Q: What does r2SCAN give for Sn4Ge2SeTe5 in P3m1?
A: The wavenumber of the lowest-lying optical phonon at the Brillouin zone centre (negative if imaginary) is 24.52 cm^-1.

Q: What does r2SCAN give for Sc3Au2 in P4/mbm?
A: The interband contribution to ε2 at 3 eV is 9.0 and the interband contribution to ε2 at 5 eV is 5.7.